First-principles data

Task: estimate the GGA-PBEsol result for MnNi5Cu6 intermetallic in Immm, #71 (remark: another spin order may be lower).
Answer: total magnetic moment 4.64 μB/formula unit

Q: What does r²SCAN give for NaMoNi4Cu2 intermetallic in I-4m2, #119?
A: The total magnetic moment is 0.00 μB/formula unit.

Task: estimate the r2SCANh result for Lu2BiO4Br in Amm2, #38.
Answer: total spin moment per formula unit 0.00 μB

Q: What does r2SCAN+rVV10 give for tetragonal BaNi2As2?
A: The magnetic moment is 0.00 μB/formula unit.

Q: What does HSE give for Cd2ZnSe2S in Cmc21, #36?
A: The net moment per formula unit is 0.00 μB.

Q: What does GGA-PBEsol give for the titanium vanadium boride Ti8VB18 in P6/mmm, #191?
A: The magnetic moment is 0.00 μB per formula unit.

Q: What does r²SCAN give for the yttrium indium oxide Y3InO6 in R-3, #148?
A: The total magnetic moment is 0.00 μB/formula unit.

Q: What does r2SCANh give for lithium tantalate (LiTaO3) in Pnma, #62?
A: The total magnetic moment is 0.00 μB/formula unit.

Task: estimate the r2SCAN+D4 result for (SBr3)(SO3Cl) in P-1, #2.
Answer: magnetic moment per formula unit 0.00 μB

Q: What does PBE+U give for the magnesium manganese vanadium oxide MgMnVO4 in Cmcm, #63 (remark: another spin order may be lower)?
A: The net moment is 4.00 μB/formula unit.

Task: estimate the GGA-PBEsol result for inverse Heusler Mn2RuSi (remark: doubtful; other calculations of this phase find no net moment).
Answer: total spin moment per formula unit 2.02 μB

Q: What does HSE06+D3(BJ) give for the niobium vanadium sulfide NbVS4 in C2/m, #12 (remark: another spin order may be lower)?
A: The total magnetic moment is 2.00 μB per formula unit.

Q: What does r2SCAN+rVV10 give for Na2BeSnS4 in I-4?
A: The net moment is 0.00 μB/formula unit.

Q: What does r2SCAN0 give for hafnium tetrafluoride (HfF4) in P42/m, #84?
A: The total magnetic moment is 0.00 μB per formula unit.

Q: What does AM05 give for FePt5 intermetallic in Cmmm, #65?
A: The net moment is 4.54 μB per formula unit.

Q: What does GGA-PBEsol give for MnCo2Sn3 in Cmmm (remark: other calculations of this phase find no net moment)?
A: The total magnetic moment is 3.14 μB per formula unit.

Task: estimate the GGA-PBE result for Mn2RhGa intermetallic in P4/mmm, #123 (remark: another spin order may be lower).
Answer: magnetic moment 7.66 μB/formula unit

Task: estimate the r²SCAN result for the scandium zirconium vanadium nitride ScZr2VN4 in Cmmm, #65.
Answer: magnetic moment per formula unit 0.00 μB

Q: What does GGA-PBEsol give for the palladium telluride Pd4Te3 in Pm-3m, #221?
A: The total spin moment is 0.00 μB per formula unit.

Task: estimate the r²SCAN result for Na2Mo3O9 in P4/mmm.
Answer: net magnetic moment 0.00 μB/formula unit

Q: What does r²SCAN give for the silver nickel chromium sulfide Ag2NiCr2S6 in C2/m, #12?
A: The net moment is 0.00 μB/formula unit.

Q: What does r²SCAN give for SrPb2Cd2S3F4 in C2?
A: The magnetic moment is 0.00 μB/formula unit.

Q: What does r²SCAN give for Nd4Ni2PbSb3 in Cmm2 (remark: 4f moments left out)?
A: The total spin moment per formula unit is 0.00 μB.

Q: What does r2SCAN+rVV10 give for CuMgBO3 in P21/m, #11?
A: The net moment is 0.00 μB per formula unit.

Task: estimate the r²SCAN result for the sodium osmium oxide NaOsO3 in Pm-3m, #221.
Answer: magnetic moment 0.00 μB/formula unit

Q: What does r2SCAN+D4 give for AlGeSe in P-3m1, #164?
A: The net moment per formula unit is 0.00 μB.

Task: estimate the HSE result for the magnesium zinc oxide Mg4ZnO5 in C2/c, #15.
Answer: magnetic moment per formula unit 0.00 μB

Task: estimate the HSEsol result for GdAg4Cu4In3Ga4Se16 in P-4.
Answer: net magnetic moment 7.00 μB/formula unit

Task: estimate the r2SCAN+rVV10 result for lithium hexafluorosilicate (Li2SiF6) in Immm, #71.
Answer: net magnetic moment 0.00 μB/formula unit

Q: What does r²SCAN give for Ta2MnPd8 in C2/m?
A: The total magnetic moment is 0.00 μB per formula unit.

Q: What does r²SCAN give for the dysprosium manganese silicide DyMn8Si in Cmcm, #63 (remark: 4f moments left out)?
A: The total magnetic moment is 0.00 μB per formula unit.

Q: What does GGA-PBEsol give for IrCo2Ga3 in P4/mmm (remark: other calculations of this phase find no net moment)?
A: The net magnetic moment is 0.58 μB/formula unit.